DFT results

The (0001) face of Ca₃Cu₂Zn₂P₄ [P3̄m1] (top layer Zn, then P, from the bulk band edges) was studied in r2SCAN, where its conduction band minimum below the vacuum level equals 3.50 eV. Within r2SCAN, the (101̄0) face of SrZn₂N₂ [P3̄m1] (top layer half a layer of Sr, then ZnN, from the bulk band edges) (remark: The ionisation energy lies outside the usual range, so it may be wrong) is found to have a conduction band minimum below the vacuum level of 0.67 eV. Within HSE06, the (101̄0) face of MgCd₂Se₃ [P3̄m1] (film thickness 10.3 Å) is found to have a conduction band minimum below the vacuum level of 4.23 eV. Within r2SCAN, the (110) face of GaTaF₆ [Fm3̄m] (top layer 2 F, then GaTaF₂, from the bulk band edges) is found to have a conduction band minimum below the vacuum level of 3.57 eV. Within HSE06, the (001) surface of Bi4MnS7 [C2/m] (ending in S over Bi, from the bulk band edges) is found to have a conduction band minimum below the vacuum level of 3.77 eV. Within r2SCAN+rVV10, the (102) face of Zn₃BeTe₄ [I4̄2m] (top layer Te, then Zn₃BeTe₂, from the bulk band edges) is found to have a conduction band minimum below the vacuum level of 3.10 eV. The (001) surface of Ge5Si11 [P1] (ending in half a plane of Ge over Si, Ge and Si, from the bulk band edges) was studied in HSE06, where its conduction band minimum below the vacuum level equals 4.03 eV. The (100) face of Al₂TeSe₄ [I4/m] (film thickness 11.2 Å) was studied in r2SCAN, where its conduction band minimum below the vacuum level equals 4.89 eV. Within HSE06, the (10-11) surface of CaMn(BO3)2 [R-3] (ending in O over half a plane of Ca and B, from the bulk band edges) is found to have a conduction band minimum below the vacuum level of 4.05 eV. The (010) face of CdSiN₂ [Pna2₁] (film thickness 13.3 Å) was studied in SCAN+rVV10, where its conduction band minimum below the vacuum level equals 3.99 eV. The (010) face of BaIn₂(P₂O₇)₂ [C2/c] (top layer half a layer of O, then half a layer of Ba, 2 P, half a layer of O and 2 O, from the bulk band edges) was studied in r2SCAN, where its conduction band minimum below the vacuum level equals 1.95 eV. Within r2SCAN+U, the (110) face of Ni₂TiO₄ [Fd3̄m] (top layer half a layer of NiO₂, then NiTiO₂, from the bulk band edges) is found to have a conduction band minimum below the vacuum level of 3.53 eV. Within r2SCAN+rVV10, the (110) face of Ba₂HfS₄ [I4/mmm] (top layer half a layer of S, then Ba₂HfS₂, from the bulk band edges) is found to have a conduction band minimum below the vacuum level of 4.77 eV. Within HSE06, the (001) surface of In2HfO5 [Cmcm] (10.7 Å film) is found to have a conduction band minimum below the vacuum level of 3.30 eV. Within HSE06, the (101) face of La₂NiO₄ [I4/mmm] (top layer NiO, then O, from the bulk band edges) is found to have a conduction band minimum below the vacuum level of 2.41 eV. Within HSE06, the (210) face of ordered In₀.₇₅Al₀.₂₅Sb [P4̄3m] (top layer Sb, then 2 In, from the bulk band edges) is found to have a conduction band minimum below the vacuum level of 3.69 eV. Within r2SCAN+rVV10, the (101̄0) face of Ba₄Cr₂US₉ [P321] (top layer S, then half a layer of S and Ba, from the bulk band edges) is found to have a conduction band minimum below the vacuum level of 4.56 eV. The (101̄) face of La₂SiO₅ [P2₁/c] (top layer O, then 2 O, from the bulk band edges) was studied in HSE06, where its conduction band minimum below the vacuum level equals 0.67 eV. The (112) face of ordered Mg₀.₅Cd₀.₅Se [P4̄m2] (top layer MgCdSe₂, then MgCdSe₂, from the bulk band edges) was studied in HSE06, where its conduction band minimum below the vacuum level equals 4.07 eV. Within r2SCAN+U, the (001) surface of TiVO4 [C2/m] (ending in O over O and Ti, from the bulk band edges) is found to have a conduction band minimum below the vacuum level of 4.61 eV. Within r2SCAN, the (0001) face of T2-MgAl₂C₂ (top layer Al, then C, from the bulk band edges) is found to have a conduction band minimum below the vacuum level of 1.71 eV. Within HSE06, the (100) surface of CsRb2SiF7 [P4/mbm] (ending in Rb over F, from the bulk band edges) is found to have a conduction band minimum below the vacuum level of -0.84 eV. Within N12-SX, the (112̄0) face of RbNbCl₆ [R3̄] (film thickness 14.1 Å) is found to have a conduction band minimum below the vacuum level of 4.88 eV. The (311) surface of RaF2 [Fm-3m] (9.5 Å film) was studied in r2SCAN, where its conduction band minimum below the vacuum level equals 0.88 eV.